B$_{0.967}$Mn$_{0.033}$N (space group P6$_3$/mmc), random solid solution; HSE06 (remark: The cell didn't keep the structure that is given, since its atoms moved up to 1.1 Å from their sites, so its values are those of a distorted form); theoretical VBM–CBM gap 1.84 eV
Y$_3$Al$_5$O$_{12}$(110) [Ia-3d] contacted by Lu(10-11) [P6$_3$/mmc]; r2SCAN+rVV10 with HSE06 band edges (remark: this method failed a lab check: a barrier's change between two metals on one substrate); n-type barrier height 0.80 eV; p-type barrier height 5.45 eV
triclinic CH$_3$N$_3$O$_2$Se (space group P-1), with the lattice vectors of CH$_3$N$_3$O$_2$S; rVV10 (remark: doubtful); harmonic mean of the directional hole effective masses 3.440 m_0
monoclinic S$_6$ScTl$_3$Y$_2$ (space group C2/m); r2SCAN+rVV10 shifted to the HSE06 gap; a-axis refractive index at 589 nm 2.80; RI at 589 nm (along b) 2.80; refractive index along c* at a wavelength of 589 nm 2.94